Within r2SCAN meta-GGA, K₂O₄Zn₃ (space group No. 15) is found to have a net magnetic moment of 0.00 μB per atom.
iron(III) oxyfluoride (FeOF) (space group No. 157) was studied in r2SCAN+U, where its net magnetic moment equals 0.56 μB per atom.
Within r2SCAN+D4, SiPCl (space group Pnnm) is found to have a net magnetic moment of 0.00 μB per atom.
Within r2SCAN meta-GGA, Pd2Pb13Bi2 (space group I4/m) is found to have a net magnetic moment of 0.00 μB per atom.